First-principles data

Within r²SCAN, the manganese indium chromium sulfide MnInCrS4 (Imma, orthorhombic) is found to have a specific heat cv at 298 K of 0.450 J/(g K).

Within r2SCAN + spin-orbit coupling, intermetallic V6CrCo (Pm-3, cubic) is found to have an anisotropy energy E_ani of 0.013 meV per magnetic atom.

Within r2SCAN + spin-orbit coupling, the vanadium selenide V2Se3 (P1, triclinic) is found to have a spin part of the magnetisation of 0.44 T.

The point defect V_O in Na2Te2O5 (sodium ditellurite) (C2/c, monoclinic) (Wyckoff position 8f (0.25, 0.25, 0.37), at the chemical potential limit most favorable to the defect) was studied in r2SCAN with HSE06 band edges (remark: further charges may be stable), where its defect formation energy ΔHD,q (q = +2, EF = EV) equals -2.24 eV, its defect formation energy ΔHD,q (q = +1, EF = EV) equals -0.32 eV and its defect formation energy ΔHD,q (q = 0, EF = EV) equals 1.37 eV.

The point defect Ni_Al in potassium aluminum phosphide K3AlP2 (P-1, triclinic) (2i position, fractional coordinates 0.35, 0.22, 0.57) was studied in r2SCAN+rVV10 with HSE06 band edges (remark: further charges may be stable), where its emission bandwidth at room temperature for electron capture by a center of charge 0 equals 0.36 eV.

Within HSE, K3TmSc2O6 (C2/m) (remark: 4f levels left out) is found to have a calculated bandgap energy of 5.44 eV.

Within r2SCAN+rVV10, the zirconium titanium nitride Zr5TiN6 (P-3m1, trigonal) is found to have a density of states N(E) averaged over approximately EF ± 0.4 eV of 0.345 states/eV per atom.

Sn3Se4 (R-3m) (at 300 K) was studied in r2SCAN+rVV10, where its ω at 50% κph accumulation equals 41 1/cm and its ω at 90% κph accumulation equals 77 1/cm.